Computed values

Formula & Space group & Theory & Energy separation between the two highest valence bands [eV] \\
\hline
Ba2ZnSbP & No. 11 & r²SCAN+rVV10 & 0.40 \\